r2SCAN with HSE06 band edges predicts that tantalum on the titanium site (TaTi) in BaO5Ti2 (Pnma) (4c position, (x, y, z) = (0.27, 0.25, 0.9), growth chemical potentials minimizing the defect's E_form) (remark: further charges may be stable) has a charge-state +1 formation energy (E_F at the VB maximum) of -3.39 eV and a charge-state 0 formation energy (E_F at the VB maximum) of 0.63 eV.
r2SCAN with HSE06 band edges predicts that iron on the beryllium site (FeBe) in BeCN2 (I-42d) (in equilibrium with the competing phases the host would decompose into) has a charge-state +1 formation energy (E_F at the VB maximum) of -0.70 eV, a charge-state 0 formation energy (E_F at the VB maximum) of 1.02 eV, a charge-state -1 formation energy (E_F at the VB maximum) of 5.03 eV, a charge-state -2 formation energy (E_F at the VB maximum) of 9.86 eV, a charge-state -3 formation energy (E_F at the VB maximum) of 14.79 eV and a charge-state -4 formation energy (E_F at the VB maximum) of 21.04 eV.
r2SCAN+rVV10 with HSE06 band edges gives interstitial H in As2Se2S (C2/m) (in the growth that favours it most) a charge-state +1 formation energy (E_F at the VB maximum) of 0.54 eV, a charge-state 0 formation energy (E_F at the VB maximum) of 1.63 eV and a charge-state -1 formation energy (E_F at the VB maximum) of 2.21 eV.
r2SCAN with HSE06 band edges gives Sc on Ga's site in Sc3Ga5O12 (Ia-3d) (site 16a at 0 0 0, in the growth that favours it most) (remark: further charges may be stable) a charge-state 0 formation energy (E_F at the VB maximum) of 0.43 eV.
r2SCAN with HSE06 band edges gives an oxygen monovacancy (VO) in rhombohedral alite (Ca3O5Si) (Wyckoff position 3a at (0, 0, 0.94), chemical potentials most favourable to the defect) (remark: further charges may be stable; The perfect crystal gains by a distortion that a defect or a carrier set off in another calculation, so it is probably unstable at 0 K, and these numbers are for the undistorted form) a charge-state +2 formation energy (E_F at the VB maximum) of -5.55 eV, a charge-state +1 formation energy (E_F at the VB maximum) of -2.34 eV and a charge-state 0 formation energy (E_F at the VB maximum) of 1.98 eV.
r2SCAN with HSE06 band edges predicts that phosphorus on the silicon site (PSi) in Ca2GeN4Si (I-4) (in equilibrium with the competing phases the host would decompose into) has a charge-state +1 formation energy (E_F at the VB maximum) of -1.63 eV, a charge-state -1 formation energy (E_F at the VB maximum) of 5.81 eV, a charge-state -2 formation energy (E_F at the VB maximum) of 10.40 eV and a charge-state -3 formation energy (E_F at the VB maximum) of 15.29 eV.
r2SCAN+rVV10 with HSE06 band edges predicts that nitrogen on the selenium site (NSe) in rock-salt SeSr (Fm-3m) (under the most favorable growth conditions for the defect) has a charge-state +2 formation energy (E_F at the VB maximum) of 0.93 eV, a charge-state +1 formation energy (E_F at the VB maximum) of 1.26 eV, a charge-state 0 formation energy (E_F at the VB maximum) of 1.74 eV and a charge-state -1 formation energy (E_F at the VB maximum) of 3.16 eV.
r2SCAN with HSE06 band edges predicts that a zinc antisite on the vanadium site (Zn_V) in AgO4VZn (I-4) (in equilibrium with the competing phases the host would decompose into) (remark: further charges may be stable) has a charge-state 0 formation energy (E_F at the VB maximum) of 3.79 eV, a charge-state -1 formation energy (E_F at the VB maximum) of 5.45 eV, a charge-state -2 formation energy (E_F at the VB maximum) of 7.74 eV and a charge-state -3 formation energy (E_F at the VB maximum) of 10.94 eV.
r2SCAN+rVV10 with HSE06 band edges predicts that fluorine on the tellurium site (FTe) in tetradymite Bi2STe2 (under the most favorable growth conditions for the defect) (remark: further charges may be stable) has a charge-state +1 formation energy (E_F at the VB maximum) of 0.26 eV and a charge-state 0 formation energy (E_F at the VB maximum) of 1.05 eV.
r2SCAN with HSE06 band edges gives a gallium monovacancy (VGa) in CuPt-ordered AsGa2P (Wyckoff position 3a at (0, 0, 0), chemical potentials most favourable to the defect) (remark: further charges may be stable) a charge-state +3 formation energy (E_F at the VB maximum) of 2.30 eV, a charge-state +2 formation energy (E_F at the VB maximum) of 2.74 eV, a charge-state +1 formation energy (E_F at the VB maximum) of 3.02 eV, a charge-state 0 formation energy (E_F at the VB maximum) of 3.40 eV, a charge-state -1 formation energy (E_F at the VB maximum) of 3.65 eV and a charge-state -2 formation energy (E_F at the VB maximum) of 4.16 eV.
r2SCAN+rVV10 with HSE06 band edges gives nitrogen on the tellurium site (NTe) in Mg4Se3Te (R3m) (under the most favorable growth conditions for the defect) (remark: further charges may be stable) a charge-state +1 formation energy (E_F at the VB maximum) of 2.26 eV, a charge-state 0 formation energy (E_F at the VB maximum) of 1.64 eV and a charge-state -1 formation energy (E_F at the VB maximum) of 2.03 eV.
r2SCAN with HSE06 band edges predicts that a germanium antisite on the boron site (GeB) in BGeLaO5 (P31) (under the most favorable growth conditions for the defect) (remark: further charges may be stable) has a charge-state 0 formation energy (E_F at the VB maximum) of 2.25 eV and a charge-state -1 formation energy (E_F at the VB maximum) of 5.47 eV.
r2SCAN with HSE06 band edges predicts that a thulium antisite on the titanium site (TmTi) in O7Ti2Tm2 (Fd-3m) (under the most favorable growth conditions for the defect) has a charge-state 0 formation energy (E_F at the VB maximum) of 2.43 eV and a charge-state -1 formation energy (E_F at the VB maximum) of 3.31 eV.
r2SCAN with HSE06 band edges predicts that silicon on the gallium site (SiGa) in Ag2GaS4Y (P1) (Wyckoff position 1a at (0.97, 0.58, 0.57), chemical potentials most favourable to the defect) has a charge-state +1 formation energy (E_F at the VB maximum) of -0.50 eV, a charge-state 0 formation energy (E_F at the VB maximum) of 0.88 eV and a charge-state -1 formation energy (E_F at the VB maximum) of 2.05 eV.
r2SCAN+rVV10 with HSE06 band edges gives magnesium on the copper site (MgCu) in CuGaLa2Se5 (Cmc21) (under the most favorable growth conditions for the defect) (remark: further charges may be stable) a charge-state +1 formation energy (E_F at the VB maximum) of -0.97 eV and a charge-state 0 formation energy (E_F at the VB maximum) of 0.42 eV.
r2SCAN with HSE06 band edges gives interstitial Si in NaCa2Si3O8(OH) (P-1) (in the growth that favours it most) a charge-state +4 formation energy (E_F at the VB maximum) of -4.89 eV, a charge-state +2 formation energy (E_F at the VB maximum) of 1.11 eV, a charge-state +1 formation energy (E_F at the VB maximum) of 5.67 eV, a charge-state 0 formation energy (E_F at the VB maximum) of 10.24 eV and a charge-state -1 formation energy (E_F at the VB maximum) of 15.05 eV.
r2SCAN with HSE06 band edges gives fluorine on the sulfur site (FS) in Ruddlesden–Popper Nd2O5S2Ti2 (under the most favorable growth conditions for the defect) (remark: further charges may be stable) a charge-state +1 formation energy (E_F at the VB maximum) of -1.51 eV.
r2SCAN with HSE06 band edges predicts that antisite samarium on the platinum sublattice in tetragonal PtSm2BaO5 (P4/mbm) (optimal growth conditions for forming the defect) has a charge-state +1 formation energy (E_F at the VB maximum) of 1.21 eV, a charge-state 0 formation energy (E_F at the VB maximum) of 3.91 eV and a charge-state -1 formation energy (E_F at the VB maximum) of 7.16 eV.
r2SCAN with HSE06 band edges gives fluorine on the oxygen site (FO) in paracelsian-type Ga2O8Si2Sr (Wyckoff position 4e (0.27, 0.64, 0.01), at the chemical potential limit most favorable to the defect) a charge-state +1 formation energy (E_F at the VB maximum) of -2.25 eV, a charge-state 0 formation energy (E_F at the VB maximum) of 2.57 eV and a charge-state -1 formation energy (E_F at the VB maximum) of 6.59 eV.
r2SCAN with HSE06 band edges gives a copper interstitial defect (Cu_i) in α-CaF2 (under the most favorable growth conditions for the defect) a charge-state +3 formation energy (E_F at the VB maximum) of -5.08 eV, a charge-state +2 formation energy (E_F at the VB maximum) of -4.87 eV, a charge-state +1 formation energy (E_F at the VB maximum) of -1.87 eV, a charge-state 0 formation energy (E_F at the VB maximum) of 5.49 eV and a charge-state -1 formation energy (E_F at the VB maximum) of 12.99 eV.
r2SCAN+rVV10 with HSE06 band edges gives iodine on the selenium site (ISe) in AgRbSe4 (P212121) (Wyckoff position 4a at (0.19, 0.86, 0.1), chemical potentials most favourable to the defect) a charge-state +1 formation energy (E_F at the VB maximum) of 0.48 eV, a charge-state 0 formation energy (E_F at the VB maximum) of 1.29 eV and a charge-state -1 formation energy (E_F at the VB maximum) of 2.31 eV.
r2SCAN with HSE06 band edges predicts that aluminum on the tin site (AlSn) in O6SnSrTe (P312) (under the most favorable growth conditions for the defect) (remark: further charges may be stable) has a charge-state -1 formation energy (E_F at the VB maximum) of 3.11 eV.
r2SCAN+rVV10 with HSE06 band edges gives a tantalum monovacancy (VTa) in I2OTa (C2/m) (in equilibrium with the competing phases the host would decompose into) (remark: further charges may be stable) a charge-state -1 formation energy (E_F at the VB maximum) of 5.43 eV, a charge-state -2 formation energy (E_F at the VB maximum) of 6.69 eV and a charge-state -3 formation energy (E_F at the VB maximum) of 8.00 eV.
r2SCAN with HSE06 band edges gives a zinc monovacancy (VZn) in As4Ga2SiZn (I-42m) (under the most favorable growth conditions for the defect) (remark: further charges may be stable) a charge-state +2 formation energy (E_F at the VB maximum) of 2.64 eV, a charge-state 0 formation energy (E_F at the VB maximum) of 2.59 eV, a charge-state -1 formation energy (E_F at the VB maximum) of 2.61 eV and a charge-state -2 formation energy (E_F at the VB maximum) of 2.70 eV.
r2SCAN with HSE06 band edges predicts that niobium on the silicon site (NbSi) in As3Mg2PSi2 (C2) (under the most favorable growth conditions for the defect) has a charge-state +1 formation energy (E_F at the VB maximum) of 1.63 eV, a charge-state 0 formation energy (E_F at the VB maximum) of 2.41 eV, a charge-state -1 formation energy (E_F at the VB maximum) of 4.07 eV and a charge-state -2 formation energy (E_F at the VB maximum) of 6.67 eV.
r2SCAN with HSE06 band edges predicts that a copper antisite on the scandium site (CuSc) in CuS3ScSr (Cmcm) (under the most favorable growth conditions for the defect) (remark: further charges may be stable) has a charge-state 0 formation energy (E_F at the VB maximum) of 1.94 eV, a charge-state -1 formation energy (E_F at the VB maximum) of 1.94 eV and a charge-state -2 formation energy (E_F at the VB maximum) of 2.72 eV.
r2SCAN with HSE06 band edges gives interstitial H in Ca2SnO4 (Imma) (in the growth that favours it most) (remark: further charges may be stable) a charge-state +1 formation energy (E_F at the VB maximum) of -1.63 eV and a charge-state -1 formation energy (E_F at the VB maximum) of 5.17 eV.
r2SCAN with HSE06 band edges predicts that Mg on Al's site in YAlO3 (Pnma) (in the growth that favours it most) (remark: further charges may be stable) has a charge-state +1 formation energy (E_F at the VB maximum) of 2.00 eV and a charge-state -1 formation energy (E_F at the VB maximum) of 2.81 eV.
r2SCAN with HSE06 band edges predicts that carbon on the nitrogen site (CN) in chalcopyrite-type CuN2P (in equilibrium with the competing phases the host would decompose into) has a charge-state -1 formation energy (E_F at the VB maximum) of 3.41 eV.
r2SCAN with HSE06 band edges gives aluminum on the tin site (AlSn) in O5Sn2Zn (Cmcm) (under the most favorable growth conditions for the defect) a charge-state +1 formation energy (E_F at the VB maximum) of 1.65 eV, a charge-state 0 formation energy (E_F at the VB maximum) of 1.79 eV and a charge-state -1 formation energy (E_F at the VB maximum) of 2.87 eV.
r2SCAN with HSE06 band edges predicts that tin on the indium site (SnIn) in AlInN2 (Pna21) (in equilibrium with the competing phases the host would decompose into) has a charge-state +1 formation energy (E_F at the VB maximum) of -1.81 eV and a charge-state 0 formation energy (E_F at the VB maximum) of 0.93 eV.
r2SCAN+rVV10 with HSE06 band edges gives a selenium antisite on the tellurium site (SeTe) in CdSeTe4Zn4 (Imm2) (4d position, fractional coordinates 0, 0.1, 0.28, optimal growth conditions for forming this defect) a charge-state 0 formation energy (E_F at the VB maximum) of 0.13 eV.